First-principles data

* C5H12O4 [I-4]: r2SCAN+rVV10 unit cell volume (Z = 2) 300.7 Å³, volume per atom 7.160 Å³
* CdBrI [P-4m2]: LDA volume of the conventional unit cell (6 atoms) 202.0 Å³